Computed values

## MgGaAlS4 in Imma
r2SCAN results
effective longitudinal optical phonon frequency: 48 meV

## CdCsHoTe3 in Cmcm, substitutional zirconium impurity at the holmium site, in the growth that favours it most
r²SCAN+rVV10 with HSE06 band edges results
formation energy at the VBM for charge state +1: -0.58 eV
formation energy at the VBM for charge state 0: 0.57 eV
formation energy at the VBM for charge state -1: 2.49 eV

## InO12Y7 in Pm
PBEsol results
electron band mass: 0.83 mₑ

## lithium hexatitanate in C2/m, oxygen vacancy, site 4i at 0.16 0 0.9
DD-RSH-CAM results
remark: further charges may be stable
double donor level (+/2+) above Ev: 4.14 eV
double donor level (+/2+) below Ec: 1.97 eV

## AgMoPt2 (110) surface in P4/mmm, 5.9 Å film
EAM (force field) results
surface energy σ: 1.9 J/m2

## ClGaTe in Pnnm, hydrogen at an interstitial site, in the growth that favours it most
r²SCAN+rVV10 with HSE06 band edges results
formation energy at the VBM for charge state +1: 0.27 eV
formation energy at the VBM for charge state -1: 3.70 eV

## CaMo2B6 in Immm
r2SCAN results
EFG tensor eigenvalue Vzz for Ca: -1.57 ×10²¹ V/m²
EFG asymmetry parameter η at the Ca site: 0.04
absolute value of the nuclear quadrupole coupling constant of calcium: 1.55 MHz
position of the highest-frequency peak in the calcium NQR spectrum: 0.332 MHz
EFG tensor eigenvalue Vzz for Mo: 7.02 ×10²¹ V/m²
EFG asymmetry parameter η at the Mo site: 0.18

## Ge2LaPdPt in P4/nmm
r2SCAN results
Pt 5d PDOS per atom integrated over occupied states: 8.9
mean energy of the filled platinum 5d states measured from the Fermi level: -4.12 eV
Ge 4s PDOS per atom integrated over occupied states: 1.4
mean energy of the filled germanium 4s states measured from the Fermi level: -9.00 eV
Ge 4p PDOS per atom integrated over occupied states: 2.8
mean energy of the filled germanium 4p states measured from the Fermi level: -3.42 eV